Computed values

Compound  Space group  System  Theory  Remark  Result
MnRhCuGa  F-43m  -  DFT (r2SCAN)  -  permittivity at 633 nm (ε1) 2.1; permittivity at 633 nm (ε2) 17
grossite CaAl4O7(100) covered by trigonal La2O3(0001)  -  -  r2SCAN+rVV10  -  work of separation 1.44 J/m²; shortest distance across 1.78 Å; interface dipole 0.16 eV
Ag1 Rb2 Se4 V1  #70  -  r2SCAN+rVV10  -  density 3.15 g/cm³; energy above competing phases 166 meV/atom; cohesive energy 3.41 eV/atom
SbSeS5  P1  electrons  r2SCAN+SOC  -  highest power factor over relaxation time (300 K) 8.5 ×10¹⁰ W/(m K² s); highest power factor over relaxation time (600 K) 14 ×10¹⁰ W/(m K² s); highest power factor over relaxation time (900 K) 15 ×10¹⁰ W/(m K² s)
Ag3 Ba2 Bi4 Pd1  #115  -  r2SCAN+rVV10  -  wavelength (dip in reflectance) 700 nm; reflectance (dip in reflectance) 39 %
S1 Zr2  #58  at 600 K  DFT (r2SCAN)  -  median speed (heat carriers along the best direction) 2.4 km/s; median lifetime (heat carriers along the best direction) 6.6 ps
Ga4 O9 V2  #12  -  r2SCAN+U  -  largest atomic moment 1.52 μB; magnetisation 0.00 T; lead of parallel spins over the best other order -12 meV per magnetic atom
B1 Mo1  #15  Co replacing Mo (CoMo), 1 in 14  hybrid DFT (HSE06)  -  density of states within about 0.4 eV of the Fermi level 0.334 states/eV per atom
Cs1 H1 P1  #1  -  DFT (PBEsol)  -  elastic Debye temperature 105.4 K
β-Ga2O3  #12  Bi replacing Ga (BiGa), site 4i at 0.34 0 0.19  r2SCAN with HSE06 band edges  further charges may be stable  zero phonon line (hole capture at charge 0) 2.11 eV; relaxation energy (hole capture at charge 0) 0.87 eV; mean phonon energy (hole capture at charge 0) 65 meV; lower bound on the Huang Rhys factor (hole capture at charge 0) 13.4; classical barrier to nonradiative capture (hole capture at charge 0) 0.44 eV; emission peak if radiative (hole capture at charge 0) 1.24 eV
Al1 C1 Gd1 O1  #166  -  DFT (r2SCAN)  -  hole mass (in the ab plane) 0.36 m_e; hole mass (along c) 37 m_e
O2 Sb2 Sr2 Te3  #12  -  r2SCAN+rVV10  -  field gradient Vzz (Sr) 5.00 ×10²¹ V/m²; field gradient's asymmetry (Sr) 0.63; quadrupole coupling size (Sr) 36.8 MHz; highest NQR line (Sr) 5.94 MHz; field gradient Vzz (Sb) -11.2 ×10²¹ V/m²; field gradient's asymmetry (Sb) 0.33
hexagonal La2O3  -  lanthanum–oxygen divacancy (VLa–VO)  hybrid DFT (HSE06)  v_La–v_O(-5) may not be converged; shallow levels aren't counted  lowest stable charge -5 e
Cu2 Ge2 Se3  #199  -  a learned potential, on slabs that it relaxed and DFT didn't  -  mean surface energy of the equilibrium shape, from slabs that a learned potential relaxed and DFT didn't 0.47 J/m²; share of the equilibrium shape on its main form of face, from slabs that a learned potential relaxed and DFT didn't 40 %; flatness of the equilibrium shape, from slabs that a learned potential relaxed and DFT didn't 1; elongation of the equilibrium shape, from slabs that a learned potential relaxed and DFT didn't 1; sphericity of the equilibrium shape, from slabs that a learned potential relaxed and DFT didn't 0.96
Ir3 Si4 W1  #6  -  DFT (r2SCAN)  -  volume 14 Å³/atom
Ba2 In1 S5 Sm1  #36  -  r2SCAN+rVV10 shifted to the HSE06 gap  -  refractive index at 589 nm (along a) 2.49; refractive index at 589 nm (along b) 2.43; refractive index at 589 nm (along c) 2.46
As1 Ga1 In1 Sb1  #156  +1.5% biaxial strain in the (11-20) plane  PET-MAD-S 1.6 (machine-learned potential)  -  lowest optical phonon at the zone centre (negative if imaginary) 27.13 cm⁻¹
S1 Se1  #19  -  r2SCAN+rVV10  -  nearest neighbours (Se–S) 2.17 Å
Bi2 Ca1 F4 S2  #139  -  r2SCAN shifted to the HSE06 gap+SOC  -  refractive index at long wavelengths 2.98; electronic permittivity 8.90; refractive index at 589 nm 3.97; birefringence at long wavelengths 0.718; birefringence at 589 nm 1.794; onset of direct absorption at 1 per μm 2.11 eV
Ce1 N5 Tm4  #87  -  DFT (r2SCAN)  -  volume 14 Å³/atom
Ca1 Eu2 Te3  #164  -  r2SCAN+rVV10  -  magnetisation 0.81 T; spin polarisation at Fermi level 100 %
Hf1 K3 Sc2 Te6  #12  -  r2SCAN+rVV10  -  electrons per atom (filled shells, K 3p) 6.0; band centre from the Fermi level (filled shells, K 3p) -15.55 eV; electrons per atom (filled shells, Sc 3d) 1.7; band centre from the Fermi level (filled shells, Sc 3d) -3.16 eV; electrons per atom (filled shells, Hf 5d) 2.8; electrons per atom (filled shells, Te 5s) 1.8
zincblende BeS  #216  +2% biaxial strain in the (110) plane  DFT (PBEsol)  -  lowest optical phonon at the zone centre (negative if imaginary) 537.7 cm⁻¹; mean lattice thermal conductivity at 300 K 133.5 W/(m K); mean lattice thermal conductivity at 300 K with a single isotope of each element 143.5 W/(m K)
Co4 Ge2 Sc1 Sn4  #121  -  DFT (r2SCAN)  -  field gradient Vzz (Sc) 3.81 ×10²¹ V/m²; field gradient's asymmetry (Sc) 0.00; quadrupole coupling size (Sc) 20.3 MHz; highest NQR line (Sc) 4.34 MHz; field gradient Vzz (Co) -3.47 ×10²¹ V/m²; field gradient's asymmetry (Co) 0.19
Mg6 O8 Ti1  #225  -0.75% uniaxial strain along [001]  HSE06+BSE  -  binding energy of the lowest direct exciton 1.860 eV; energy of the lowest bright exciton 3.870 eV; refractive index at 589 nm with excitons 1.899
F1 O1 V1  #31  -  r2SCAN+U  has imaginary modes  most imaginary phonon frequency -174 cm-1; highest phonon frequency 740 cm-1; highest longitudinal phonon frequency at gamma 736 cm-1
As1 Ba1 Cr1 O6  #149  -  r2SCAN+U  -  electron mass (in the ab plane) 16 m_e; electron mass (along c) 15 m_e
Nb2 Re1 S3 Se3  #156  -  r2SCAN+D3(BJ)  -  density 6.552 g/cm³; mean distance to the nearest neighbour 2.487 Å; lattice constant a 3.392 Å; lattice constant c 17.93 Å; mean distance from the Re site to its 6 nearest neighbours 2.466 Å
D019 Fe3Sn  -  +1.8% shear strain between [11-20] and [0001]  SevenNet-0 (machine-learned potential)  -  lowest optical phonon at the zone centre (negative if imaginary) 71.14 cm⁻¹
As1 In2 P1  #122  -  hybrid DFT (HSE06)  -  theoretical band gap 0.9 eV
La5BiAs4  R-3m  -  r2SCAN+rVV10  -  theoretical band gap 0.0 eV
Ba2 Ga1 In1 O5  #74  Ga antisite on the In site (GaIn)  r2SCAN with HSE06 band edges  -  transition level above valence band (+1/0) 0.28 eV; transition level below conduction band (+1/0) 2.63 eV